[r2SCAN, quasi-harmonic to first order, at constant pressure, with the electrons' part, if any] trigonal Zr₁₃Hg₆N₈ (P3̄m1): heat capacity at constant pressure at 300 K by r2SCAN = 608 J/(mol K)